## cubic GaInPd2 [Fm-3m, cubic]
DFT-PBEsol results
cell volume: 254.0 Å³
number of formula units Z: 4
volume per atom: 15.87 Å³

## orthorhombic Zn6Au5Ca3 [Pmmn, orthorhombic]
DFT-r2SCAN results
cell volume (Z = 2): 538.4 Å³
volume per atom: 19.23 Å³

## C14 HfFe2 [P63/mmc]
DFT-PBEsol results
cell volume: 161.5 Å³
number of formula units Z: 4

## B2CS [I-42d]
DFT-r2SCAN results
cell volume: 141.1 Å³
number of formula units Z: 4

## tetragonal TaLuSe4 [P-4m2, tetragonal]
DFT-PBEsol results
cell volume: 138.4 Å³
number of formula units Z: 1

## tetragonal GaMg2LiTe4 [I-42m, tetragonal]
r2SCAN+rVV10 results
cell volume: 505.4 Å³
number of formula units Z: 2

## monoclinic Sr2CmRuO6 [P21/c, monoclinic]
DFT-r2SCAN results
cell volume: 282.2 Å³
number of atoms in the cell: 20

## Si8Ge3C3Sn2 [Pm]
DFT-PBEsol results
cell volume: 284.0 Å³
number of atoms in the cell: 16